- TiMoN (P4/nmm), (100) surface, 6.1 Å film: PBEsol vacuum work function 3.53 eV
- Cu5Sn2S7 (C2), (20-1) surface, ending in S over Cu and S: r²SCAN vacuum work function 5.85 eV
- (010) Mo1 Nb1 P3 Ta1 surface (Cm), 6.5 Å slab: r2SCAN+SOC vacuum work function 4.26 eV
- (121) Ag1 Pd3 S4 surface (P42/m): r²SCAN vacuum work function 5.59 eV